First-principles data

r2SCAN+rVV10 predicts that orthorhombic Ba<sub>2</sub>PdS<sub>3</sub> (Immm, no. 71) has an imaginary part of the dielectric constant due to interband transitions at 3 eV of 3.5 and an imaginary part of the dielectric constant due to interband transitions at 5 eV of 3.2. r2SCAN gives amorphous 59.3HfO<sub>2</sub>–34.9ZrO<sub>2</sub>–5.8La<sub>2</sub>O<sub>3</sub> (mol%) (remark: a learned potential made the glass) a static k value of 22.831. r2SCAN gives MoZn7 (Fm-3m) a direction-averaged CLTE at room temperature (full QHA with r2SCAN) of 17.3 ppm/K and a proportion of the positive part of the thermal expansion coefficient α at room temperature cancelled by phonons with Grüneisen parameter γ < 0, from the r2SCAN functional of 0.00 %. HSEsol predicts that orthorhombic CdO<sub>6</sub>PbU (Cmmm, no. 65) has a total magnetic moment per atom of 0.00 μB/atom. r2SCAN gives Ba5Al5Pb (P-6m2) a free-carrier plasma energy without interband screening of 2.26 eV, a lowest principal unscreened plasma frequency of 2.08 eV, a lowest plasmon energy of 9.61 eV, an α<sub>s</sub> (opaque sample) of 49 %, a VLT (10 nm film) of 27 % and a width of the hyperbolic region of 0.00 eV. MACE-MPA-0 (machine-learned potential) gives monoclinic HfP<sub>6</sub>Sc<sub>3</sub>Zr<sub>2</sub> (C2/m, no. 12) a VRH shear modulus G of 81.85 GPa, a Young's modulus (Voigt–Reuss–Hill average) of 196.8 GPa, a maximum zone-centre vibrational frequency of the computational cell of 347.9 cm^-1, a formation energy referenced to the R-3m phases of ScHfP<sub>2</sub> and ScZrP<sub>2</sub> of 0.174 meV per atom, a ν<sub>VRH</sub> of 0.202 and a v<sub>L</sub> (polycrystal) of 6.505 km/s. r2SCAN gives tetragonal K<sub>3</sub>O<sub>4</sub>V (I-42m, no. 121) an electron DOS effective mass of 2.1 m₀, a conduction-band effective DOS at room temperature of 7.9e+19 per cm³, a CB1–CB2 separation of 0.11 eV, an effective hole mass of 9.0 m₀, a density of states effective mass of holes of 9.7 m₀ and a N<sub>v</sub> at room temperature of 7.6e+20 per cm³. r2SCAN gives orthorhombic Ca<sub>3</sub>CuIr (Pmmn, no. 59) an elastic tensor component C<sub>11</sub> of 80.7 GPa, an elastic tensor component C<sub>12</sub> of 38.3 GPa, an elastic tensor component C<sub>13</sub> of 33.6 GPa, an elastic tensor component C<sub>22</sub> of 57.5 GPa, an elastic tensor component C<sub>23</sub> of 9.7 GPa and an elastic tensor component C<sub>33</sub> of 63.4 GPa. r2SCAN with HSE06 band edges predicts that Fe replacing Ga (Fe<sub>Ga</sub>) in zinc-blende AsGa has a zero-phonon line for electron capture in charge state 0 of 0.70 eV, a d<sub>FC</sub> (electron capture, initial charge state 0) of 0.12 eV, a mean energy of the phonons coupled to electron capture by a center of charge 0 of 26 meV, a S (Huang–Rhys, lower bound) for e⁻ capture at q = 0 of 4.7, a classical barrier for electron capture by multiphonon emission at a center of charge 0 of 0.67 eV and an emission maximum assuming radiative electron capture by a center of charge 0 of 0.57 eV. r2SCAN+rVV10 gives orthorhombic ordered Ba<sub>0.5</sub>Ca<sub>0.5</sub>Te (Pmmn, no. 59) a K/G of 1.69, a longitudinal acoustic velocity of 3.68 km/s, a transverse elastic wave velocity v<sub>t</sub> of 2.12 km/s, a Debye-averaged speed of sound of 2.35 km/s, a Debye characteristic temperature of 209 K and a minimum lattice thermal conductivity κ<sub>min</sub> of 0.39 W m⁻¹ K⁻¹. r2SCAN+rVV10 gives monoclinic N<sub>2</sub>Ta (C2/m, no. 12) an E<sub>f</sub> of -1.10 eV/atom. r2SCAN with HSE06 band edges gives Tb replacing La (Tb<sub>La</sub>) in hexagonal AlLa<sub>3</sub>S<sub>7</sub>Zn (P6<sub>3</sub>, no. 173) (in the growth limit that most favours this defect) (remark: further charges may be stable) a formation energy at the VBM for charge state +2 of 0.83 eV and a formation energy at the VBM for charge state 0 of 0.43 eV. r2SCAN predicts that Sc4Ni2PtAu (R-3m) has a wavelength of the reflectance dip of 440 nm and a dip reflectivity R<sub>dip</sub> of 31 %. optPBE-vdW predicts that orthorhombic CoMo<sub>2</sub>Pt (Pmm2, no. 25) has a N(E) within ~0.2 eV of E<sub>F</sub> of 0.698 states/eV per atom and an average Fermi velocity of 4.103 10⁵ m/s. HSE06 gives a vacancy on the Te sublattice in orthorhombic AgBaScSeTe2 (No. 63) (remark: further charges may be stable; By its imaginary polar vibration the perfect crystal would distort at 0 K, and these numbers are for the undistorted form) an E(0/2+) - E<sub>VBM</sub> of 0.71 eV and an E<sub>CBM</sub> - E(0/2+) of 0.53 eV. r2SCAN gives rhombohedral N<sub>2</sub>ScY (R-3m, no. 166) a band gap pressure coefficient of -10.0 meV/GPa, a calculated derivative of the band gap with respect to ln V of 1.86 eV, a calculated rate of change of the minimum vertical gap with the natural logarithm of volume of 2.26 eV and a bulk modulus (K) of 187 GPa.